Simulation summary

GaIn4As3P2 [R3m, No. 160] by PBEsol → atomic volume 26 Å³ per atom
amorphous ZrYHfON (24.8 at.% Zr, 7.4 at.% Y, 3.2 at.% Hf, 59.4 at.% O and 5.2 at.% N) by r²SCAN+rVV10 (remark: a learned potential made the glass; this method failed its lab check; its conductivities tend to be low) → Allen–Feldman thermal conductivity κ_AF at T = 100 K 0.495 W/(m·K), Allen–Feldman thermal conductivity κ_AF at T = 150 K 0.698 W/(m·K), Allen–Feldman thermal conductivity κ_AF at T = 200 K 0.840 W/(m·K), Allen–Feldman thermal conductivity κ_AF at T = 250 K 0.937 W/(m·K), Allen–Feldman thermal conductivity κ_AF at T = 400 K 1.09 W/(m·K), Allen–Feldman thermal conductivity κ_AF at T = 500 K 1.13 W/(m·K)
TaCo2Al [Fm-3m, No. 225], +2% biaxial strain in the (110) plane by PBEsol+DMFT → highest long-lived on-site d-electron moment in the paramagnetic (PM) phase 0.501 Bohr magnetons, largest equal-time local magnetic moment of any d shell 1.461 Bohr magnetons, mass enhancement factor 1.891
ScW2Mo8 [C2/m, No. 12] by r2SCAN → stiffness coefficient c46 -1.2 GPa
BaCaMgSbAs [Cmc21] by r²SCAN and r²SCAN+rVV10 (remark: signs depend on the cell's orientation) → EO coefficient r33 2.24 pm/V, EO coefficient r51 0.98 pm/V, EO coefficient r13 0.72 pm/V, EO coefficient r42 -0.41 pm/V, EO coefficient r23 -0.21 pm/V
Ba3Sr6Pt [R-3m, No. 166] by r2SCAN → avg. Bader vol. (Ba) 64.7 Å^3, avg. Bader vol. (Sr) 47.9 Å^3, avg. Bader vol. (Pt) 68.2 Å^3
Ni3SiB [C2/m] by r2SCAN → atomic volume 10 Å³ per atom
AgCu2 [P3112], (0001) surface, 13.0 Å film by AM05 → electronic density of states near the Fermi level (within about 0.2 eV) 0.315 states/eV per atom